Calculated properties

## Si2GeSb4 (P21/m)
DFT (PBE) results
volume of the unit cell (14 atoms): 462.3 Å³
volume per atom: 33.02 Å³

## cubic Li2AgBi (#225)
DFT (PBEsol) results
volume of the unit cell (16 atoms): 290.3 Å³
volume per atom: 18.14 Å³

## orthorhombic RbNpWO6 (#74)
r²SCAN+U results
volume of the unit cell (Z = 4): 623.2 Å³

## rhombohedral Nb2V3Mo2 (#166)
DFT (r2SCAN) results
volume of the unit cell (hexagonal axes, 21 atoms): 320.2 Å³

## hexagonal Sn3Se4Te2 (#187)
r²SCAN+D3(BJ) results
volume of the unit cell (9 atoms): 256.3 Å³
volume per atom: 28.48 Å³

## LaLiO2 (P3m1)
DFT (PBE) results
volume of the unit cell (Z = 1): 67.62 Å³

## trigonal Cd6SeS2Te3 (#157)
Stillinger-Weber (force field) results
volume of the unit cell: 355.9 Å³
number of formula units Z: 1

## rhombohedral Na2Hg2CaBi2 (#166)
DFT (r2SCAN) results
volume of the unit cell (hexagonal axes, Z = 3): 630.7 Å³

## monoclinic Zr6C4NO (#12)
DFT (PBEsol) results
volume of the unit cell (24 atoms): 298.7 Å³
volume per atom: 12.45 Å³

## CsTlI3 (Pm-3m)
DFT-LDA results
volume of the unit cell: 217.1 Å³
number of formula units Z: 1

## monoclinic PbWS2Se2 (#10)
rev-vdW-DF2 results
volume of the unit cell: 138.1 Å³
number of atoms in the cell: 6
volume per atom: 23.02 Å³

## trigonal K2TeF6 (#147)
DFT (r2SCAN) results
volume of the unit cell: 146.3 Å³
number of formula units Z: 1

## monoclinic Cu3FeS8 (#10)
DFT (PBE) results
volume of the unit cell (12 atoms): 192.0 Å³

## orthorhombic Co7Fe (#44)
MACE-MPA-0 (machine-learned potential) results
volume of the unit cell (16 atoms): 176.7 Å³

## monoclinic LiLu2RuO6 (#14)
SevenNet-l3i5 (machine-learned potential) results
volume of the unit cell: 224.9 Å³
number of atoms in the cell: 20

## orthorhombic Cd2SiO5 (#44)
DFT (r2SCAN) results
volume of the unit cell (32 atoms): 532.8 Å³
volume per atom: 16.65 Å³

## hexagonal CaLaIn4 (#194)
DFT (r2SCAN) results
volume of the unit cell (12 atoms): 340.0 Å³
volume per atom: 28.33 Å³

## B1 zirconium mononitride
r²SCAN+rVV10 results
volume of the unit cell (8 atoms): 95.92 Å³
volume per atom: 11.99 Å³

## rhombohedral BeAg4O6 (#166)
DFT (PBE) results
volume of the unit cell (hexagonal axes): 487.3 Å³
number of atoms in the cell: 33

## tetragonal AcRu4B4 (#86)
DFT (r2SCAN) results
volume of the unit cell (18 atoms): 233.8 Å³

## monoclinic BiIrSe (#14)
DFT (r2SCAN) results
volume of the unit cell: 261.2 Å³
number of formula units Z: 4

## hexagonal LaZnGa (#194)
HISS results
volume of the unit cell: 141.6 Å³
number of atoms in the cell: 6

## triclinic NaCu2TeCl8 (#2)
r²SCAN+rVV10 results
volume of the unit cell (Z = 1): 292.2 Å³

## cubic SrCaAuP (#216)
BEEF-vdW results
volume of the unit cell (Z = 4): 409.0 Å³
volume per atom: 25.57 Å³

## scheelite-type sodium pertechnetate
DFT (r2SCAN) results
volume of the unit cell: 328.1 Å³
number of atoms in the cell: 24

## monoclinic Rb4Te2S5 (#8)
r²SCAN+rVV10 results
volume of the unit cell: 746.7 Å³
number of atoms in the cell: 22

## orthorhombic Lu2Co2Ga (#71)
DFT (r2SCAN) results
volume of the unit cell (10 atoms): 172.5 Å³

## orthorhombic CoAu2Ag (#25)
EAM (force field) results
volume of the unit cell (4 atoms): 62.08 Å³

## orthorhombic FePt3 (#59)
DFT (r2SCAN) results
volume of the unit cell: 117.8 Å³
number of atoms in the cell: 8

## cubic BaIr4In12 (#229)
DFT (r2SCAN) results
volume of the unit cell: 1089 Å³
number of formula units Z: 2

## V4Co3Ni5Sn4 (P-43m)
SevenNet-0 (machine-learned potential) results
volume of the unit cell: 220.2 Å³
number of formula units Z: 1
volume per atom: 13.77 Å³

## triclinic SrCaIn2Al2Te5Se3 (#1)
PET-MAD-S 1.6+D3(BJ) (machine-learned potential) results
volume of the unit cell: 439.3 Å³
number of formula units Z: 1